According to r2SCAN, AuAg2Mg4Ba (R-3m, no. 166) has an E above hull of 99 meV per atom, a crystal binding energy relative to isolated atoms of 2.51 eV/atom, an electronic density of states at the Fermi level N(E_F) of 0.52 per eV per atom, a bare Sommerfeld coefficient of 9.68 mJ/(mol K²), a density of 5.48 g/cm3 and a spin-orbit-corrected formation energy per atom of -0.256 eV/atom. According to r2SCAN, Cr3As (Pm-3n, no. 223) has an E above hull of 271 meV per atom, a crystal binding energy relative to isolated atoms of 3.26 eV/atom, an electronic density of states at the Fermi level N(E_F) of 0.59 per eV per atom, a bare Sommerfeld coefficient of 5.60 mJ/(mol K²) and a density of 7.31 g/cm3. At the r2SCAN level, RhMgCuO4 (Imma, no. 74) shows an E above hull of 64 meV per atom, a crystal binding energy relative to isolated atoms of 4.62 eV/atom, an electronic density of states at the Fermi level N(E_F) of 0.11 per eV per atom, a bare Sommerfeld coefficient of 1.82 mJ/(mol K²) and a density of 5.65 g/cm3. According to r2SCAN, Zn6Ca (Pnma, no. 62) has an E above hull of 22 meV per atom, a crystal binding energy relative to isolated atoms of 1.78 eV/atom, an electronic density of states at the Fermi level N(E_F) of 0.22 per eV per atom, a bare Sommerfeld coefficient of 3.64 mJ/(mol K²) and a density of 6.28 g/cm3. According to r2SCAN, AlGa2Ca8 (C2/m, no. 12) has an E above hull of 7 meV per atom, a crystal binding energy relative to isolated atoms of 2.65 eV/atom, an electronic density of states at the Fermi level N(E_F) of 0.28 per eV per atom, a bare Sommerfeld coefficient of 7.3 mJ/(mol K²) and a density of 2.35 g/cm3. According to r2SCAN, Sr2MgAg3 (Cm) has an E above hull of 34 meV per atom, a crystal binding energy relative to isolated atoms of 2.55 eV/atom, an electronic density of states at the Fermi level N(E_F) of 0.49 per eV per atom, a bare Sommerfeld coefficient of 6.96 mJ/(mol K²) and a density of 5.43 g/cm3. According to r2SCAN, ZnAu3La4 (Pmm2, no. 25) has an E above hull of 16 meV per atom, a crystal binding energy relative to isolated atoms of 4.17 eV/atom, an electronic density of states at the Fermi level N(E_F) of 0.70 per eV per atom, a bare Sommerfeld coefficient of 13.12 mJ/(mol K²), a density of 9.08 g/cm3 and a spin-orbit-corrected formation energy per atom of -0.764 eV/atom. At the r2SCAN level, TaNp2UN4 (P2/m, no. 10) shows an E above hull of 25 meV per atom, a crystal binding energy relative to isolated atoms of 6.67 eV/atom, an electronic density of states at the Fermi level N(E_F) of 0.55 per eV per atom, a bare Sommerfeld coefficient of 10.40 mJ/(mol K²), a density of 14.63 g/cm3 and a spin-orbit-corrected formation energy per atom of -1.518 eV/atom. According to r2SCAN, MoNbTi3 (C2/m, no. 12) has an E above hull of 30 meV per atom, a crystal binding energy relative to isolated atoms of 5.25 eV/atom, an electronic density of states at the Fermi level N(E_F) of 1.14 per eV per atom, a bare Sommerfeld coefficient of 13.50 mJ/(mol K²) and a density of 6.54 g/cm3. According to r2SCAN, RhSc2La (P4/mmm, no. 123) has an E above hull of 74 meV per atom, a crystal binding energy relative to isolated atoms of 4.84 eV/atom, an electronic density of states at the Fermi level N(E_F) of 1.10 per eV per atom, a bare Sommerfeld coefficient of 10.40 mJ/(mol K²) and a density of 5.88 g/cm3. At the r2SCAN+rVV10 level, PtRh3Ba8 (R-3m, no. 166) shows an E above hull of 24 meV per atom, a crystal binding energy relative to isolated atoms of 3.74 eV/atom, an electronic density of states at the Fermi level N(E_F) of 0.70 per eV per atom, a bare Sommerfeld coefficient of 19.7 mJ/(mol K²), a density of 5.35 g/cm3 and a spin-orbit-corrected formation energy per atom of -0.270 eV/atom. According to r2SCAN, AlRh2La2 (Immm, no. 71) has an E above hull of 28 meV per atom, a crystal binding energy relative to isolated atoms of 5.28 eV/atom, an electronic density of states at the Fermi level N(E_F) of 0.67 per eV per atom, a bare Sommerfeld coefficient of 7.90 mJ/(mol K²) and a density of 7.60 g/cm3. According to r2SCAN, In2Ir (Fddd, no. 70) has an E above hull of 29 meV per atom, a crystal binding energy relative to isolated atoms of 4.23 eV/atom, an electronic density of states at the Fermi level N(E_F) of 0.49 per eV per atom, a bare Sommerfeld coefficient of 3.48 mJ/(mol K²), a density of 11.69 g/cm3 and a spin-orbit-corrected formation energy per atom of -0.241 eV/atom. At the r2SCAN level, bcc Th shows an E above hull of 163 meV per atom, a crystal binding energy relative to isolated atoms of 5.78 eV/atom, an electronic density of states at the Fermi level N(E_F) of 1.40 per eV per atom, a bare Sommerfeld coefficient of 3.30 mJ/(mol K²), a density of 11.87 g/cm3 and a spin-orbit-corrected formation energy per atom of 0.143 eV/atom. In experiments on Th (Im-3m), the density is 11.1 g/cm³ (β, bcc, phase stable at 1360-1750 C, X-ray density). In experiments on Th (Fm-3m), the cohesive energy is 598 kJ/mol, or 6.2 eV per atom (atomisation enthalpy). In experiments on Th (α, Fm-3m), the Sommerfeld coefficient is 4.3 mJ/(mol K²). At the r2SCAN level, IrSr8Ba6 (R-3, no. 148) shows an E above hull of 13 meV per atom, a crystal binding energy relative to isolated atoms of 2.32 eV/atom, an electronic density of states at the Fermi level N(E_F) of 0.99 per eV per atom, a bare Sommerfeld coefficient of 35.1 mJ/(mol K²), a density of 3.33 g/cm3 and a spin-orbit-corrected formation energy per atom of -0.066 eV/atom. According to r2SCAN, PtZr6As2 (P-62m, no. 189) has an E above hull of 23 meV per atom, a crystal binding energy relative to isolated atoms of 6.03 eV/atom, an electronic density of states at the Fermi level N(E_F) of 0.63 per eV per atom, a bare Sommerfeld coefficient of 13.41 mJ/(mol K²), a density of 8.15 g/cm3 and a spin-orbit-corrected formation energy per atom of -0.969 eV/atom. At the r2SCAN level, Co2Rh4GaAl (P4/mmm) shows an E above hull of 20 meV per atom, a crystal binding energy relative to isolated atoms of 5.18 eV/atom, an electronic density of states at the Fermi level N(E_F) of 0.31 per eV per atom, a bare Sommerfeld coefficient of 5.84 mJ/(mol K²) and a density of 9.93 g/cm3. According to r2SCAN, Ir3Y2Ge4 (Cmce, no. 64) has an E above hull of 58 meV per atom, a crystal binding energy relative to isolated atoms of 5.81 eV/atom, an electronic density of states at the Fermi level N(E_F) of 0.36 per eV per atom, a bare Sommerfeld coefficient of 7.56 mJ/(mol K²), a density of 11.1 g/cm3 and a spin-orbit-corrected formation energy per atom of -0.790 eV/atom. According to r2SCAN, PdNiGe (P4/nmm, no. 129) has an E above hull of 0.0 meV per atom, a crystal binding energy relative to isolated atoms of 4.65 eV/atom, an electronic density of states at the Fermi level N(E_F) of 0.15 per eV per atom, a bare Sommerfeld coefficient of 1.08 mJ/(mol K²) and a density of 9.75 g/cm3. In the lab, it shows a density of 9.74 g/cm³ (PbFCl type, X-ray density, X-ray diffraction). According to r2SCAN+rVV10, Pd3Cu3Te8 (R-3m, no. 166) has an E above hull of 64 meV per atom, a crystal binding energy relative to isolated atoms of 3.46 eV/atom, an electronic density of states at the Fermi level N(E_F) of 0.66 per eV per atom, a bare Sommerfeld coefficient of 21.8 mJ/(mol K²), a density of 7.47 g/cm3 and a spin-orbit-corrected formation energy per atom of -0.186 eV/atom. At the r2SCAN level, Ag3Ni2Sc3 (P-62m, no. 189) shows an E above hull of 36 meV per atom, a crystal binding energy relative to isolated atoms of 4.09 eV/atom, an electronic density of states at the Fermi level N(E_F) of 0.78 per eV per atom, a bare Sommerfeld coefficient of 14.80 mJ/(mol K²) and a density of 6.90 g/cm3. According to r2SCAN, Np4Ru7Ge6 (Im-3m) has an E above hull of 0.0 meV per atom, a crystal binding energy relative to isolated atoms of 5.58 eV/atom, an electronic density of states at the Fermi level N(E_F) of 0.50 per eV per atom, a bare Sommerfeld coefficient of 20.2 mJ/(mol K²), a density of 12.06 g/cm3 and a spin-orbit-corrected formation energy per atom of -0.605 eV/atom. At the r2SCAN level, Ca3Al4Sn2 (P-62m) shows an E above hull of 17 meV per atom, a crystal binding energy relative to isolated atoms of 3.46 eV/atom, an electronic density of states at the Fermi level N(E_F) of 0.33 per eV per atom, a bare Sommerfeld coefficient of 6.93 mJ/(mol K²), a density of 3.61 g/cm3 and a spin-orbit-corrected formation energy per atom of -0.441 eV/atom. At the r2SCAN level, ZrCo2Sn2 (Pmmn) shows an E above hull of 84 meV per atom, a crystal binding energy relative to isolated atoms of 4.57 eV/atom, an electronic density of states at the Fermi level N(E_F) of 0.33 per eV per atom, a bare Sommerfeld coefficient of 3.85 mJ/(mol K²), a density of 8.38 g/cm3 and a spin-orbit-corrected formation energy per atom of -0.233 eV/atom.